First-principles data

Zr₈C₅ (R-3m); r²SCAN; zirconium 4d occupation number per atom 2.8; centroid of the occupied Zr 4d PDOS (E_F = 0) -2.25 eV; carbon 2p occupation number per atom 3.3; centroid of the occupied C 2p PDOS (E_F = 0) -2.94 eV
R-3m MgAl2Se4(0001) on Pmc21 AlInN2(110) [wurtzite (10-10)]; r²SCAN+rVV10; W_sep 0.37 J m⁻²; minimum distance across the interface d_min 3.23 Å; interface dipole Δ -0.35 eV
double perovskite Ba₂MgWO₆, barium monovacancy, in the growth environment that most promotes this defect; r²SCAN with HSE06 band edges (remark: further charges may be stable); formation energy (E_F = E_g/2) 1.50 eV
Cd₄TeSe₃ (P-43m), fluorine-on-selenium substitution; r²SCAN+rVV10 with HSE06 band edges; (+1/−1) transition level above the valence band 1.28 eV; (+1/−1) transition level below the conduction band 0.12 eV
Ga₃GeCN₃ (Pm), 3 GPa; r²SCAN; lowest ω_opt(Γ) (< 0 if imaginary) 142.8 cm^-1; ε_∞ (isotropic average) 5.853; static refractive index n(0) averaged over directions 2.419
Sr₂AgAuCo₂Si₄ (C222); r²SCAN+rVV10; heat of formation -0.36 eV per atom
LaMgPd₄Sn₂ (R-3m); r²SCAN; unscreened free-electron (Drude) plasma energy 5.33 eV; minimum Drude plasma frequency over polarization directions 3.66 eV; lowest plasmon excitation energy 12.05 eV; localised surface plasmon Q factor (−ε_1/ε_2) for 633 nm light 0.79; solar absorptance of an opaque sample 35 %; fraction of daylight transmitted by a 10-nm-thick film 49 %
Sr4BiTe3 (Pm-3m); r²SCAN+rVV10 (remark: metallic, and in good metals electrons carry most of the heat); B/G 2.04; longitudinal sound velocity 3.28 km s⁻¹; shear sound velocity 1.79 km s⁻¹; average acoustic velocity 1.99 km s⁻¹; Debye temperature 177 K; amorphous limit of the lattice thermal conductivity 0.34 W/mK